{"compound": "orthorhombic intermetallic LaYNiCu", "space_group": "Amm2, no. 38", "method": "DFT-r2SCAN", "unit cell volume [Å³]": 178.7, "number of formula units Z": 2}
{"compound": "Pd3S2", "space_group": "R32", "method": "DFT (LDA)", "unit cell volume (hexagonal axes, Z = 3) [Å³]": 243.6, "volume per atom [Å³]": 16.24}
{"compound": "trigonal ZrMoSe₃Te", "space_group": "P3m1, no. 156", "method": "r2SCAN+rVV10", "unit cell volume (6 atoms) [Å³]": 144.7}
{"compound": "triclinic LiAsSe₂", "space_group": "P1, no. 1", "method": "DFT-r2SCAN", "unit cell volume (8 atoms) [Å³]": 179.6, "volume per atom [Å³]": 22.45}
{"compound": "tetragonal intermetallic HfNb₆Mo₅", "space_group": "P4/mmm, no. 123", "method": "DFT-PBEsol", "unit cell volume (Z = 1) [Å³]": 201.2, "volume per atom [Å³]": 16.77}
{"compound": "Ni2Os(CN)6", "space_group": "P-31m", "method": "DFT-r2SCAN", "unit cell volume [Å³]": 194.7, "number of formula units Z": 1}
{"compound": "V₂CP MAX phase", "method": "LAK", "unit cell volume (8 atoms) [Å³]": 90.04}
{"compound": "tetragonal barium cobalt nickel phosphide (BaCoNiP₂)", "space_group": "I-4m2, no. 119", "method": "vdW-DF2", "unit cell volume (10 atoms) [Å³]": 199.5}
{"compound": "tetragonal indium gallium phosphide (InGa₂P₃)", "space_group": "I-4m2, no. 119", "method": "DFT-PBEsol", "unit cell volume (Z = 2) [Å³]": 261.3, "volume per atom [Å³]": 21.78}
{"compound": "orthorhombic Hf₃ZrN₄O₂", "space_group": "Amm2, no. 38", "method": "MACE-MPA-0 (machine-learned potential)", "unit cell volume [Å³]": 353.4, "number of atoms in the cell": 20}
{"compound": "monoclinic Ba₂Ni(OH)₆", "space_group": "P2₁/c, no. 14", "method": "r2SCAN+U", "unit cell volume [Å³]": 316.8, "number of atoms in the cell": 30, "volume per atom [Å³]": 10.56}
{"compound": "zincblende zinc(II) selenide", "method": "DFT (LDA)", "unit cell volume [Å³]": 173.8, "number of atoms in the cell": 8}
{"compound": "monoclinic tin zinc sulfide (SnZnS₂)", "space_group": "Cm, no. 8", "method": "HSE06+D3", "unit cell volume [Å³]": 183.5, "number of formula units Z": 2}
{"compound": "cubic Ti₄Rh₄AsP₃", "space_group": "P-43m, no. 215", "method": "PET-OMAD-S (machine-learned potential)", "unit cell volume (12 atoms) [Å³]": 187.8, "volume per atom [Å³]": 15.65}
{"compound": "L12 PuAl₃", "method": "DFT-r2SCAN", "unit cell volume [Å³]": 76.45, "number of atoms in the cell": 4}
{"compound": "orthorhombic CuNCO", "space_group": "Cmcm, no. 63", "method": "rVV10", "unit cell volume (Z = 4) [Å³]": 216.9, "volume per atom [Å³]": 13.56}
{"compound": "trigonal cadmium(II) sulfide", "space_group": "P3₁21, no. 152", "method": "BLYP", "unit cell volume (6 atoms) [Å³]": 144.7, "volume per atom [Å³]": 24.11}
{"compound": "Hf9Mo4Si", "space_group": "P63/mmc", "method": "DFT-r2SCAN", "unit cell volume (28 atoms) [Å³]": 558.6, "volume per atom [Å³]": 19.95}
{"compound": "trigonal La₆Te₂SI₆", "space_group": "P-31m, no. 162", "method": "r2SCAN+rVV10", "unit cell volume (Z = 1) [Å³]": 559.5}
{"compound": "monoclinic Sr₂MnAs₂O₉", "space_group": "C2/c, no. 15", "method": "PBE+U", "unit cell volume [Å³]": 743.1, "number of atoms in the cell": 56}
{"compound": "orthorhombic intermetallic TaRuPtCu", "space_group": "Pmmm, no. 47", "method": "MACE-MPA-0 (machine-learned potential)", "unit cell volume (4 atoms) [Å³]": 58.06}
{"compound": "triclinic CuAuCdGeS₃Te", "space_group": "P1, no. 1", "method": "DFT-PBEsol", "unit cell volume (8 atoms) [Å³]": 178.9}
{"compound": "rhombohedral cobalt nickel oxide (CoNiO₂)", "space_group": "R-3m, no. 166", "method": "PET-OMat-S (machine-learned potential)", "unit cell volume (hexagonal axes) [Å³]": 115.8, "number of atoms in the cell": 12}
{"compound": "tetragonal intermetallic K₂Au", "space_group": "I4/mcm, no. 140", "method": "DFT-PBE", "unit cell volume (12 atoms) [Å³]": 502.9, "volume per atom [Å³]": 41.91}